GGA-PBEsol run on Ga3BAs2Sb2 (space group Pmm2) finished: unit cell volume = 183.1 Å³, number of atoms in the cell = 8
r²SCAN run on TaNbCuNi (space group P4mm, No. 99) finished: unit cell volume = 58.63 Å³, number of formula units Z = 1
GFN1-xTB (tight binding) run on CoNi2Si6 (space group Cmmm) finished: unit cell volume = 522.1 Å³, number of formula units Z = 4
r²SCAN+U+rVV10 run on CuFeO3 (space group R-3, No. 148) finished: unit cell volume (hexagonal axes, 30 atoms) = 290.4 Å³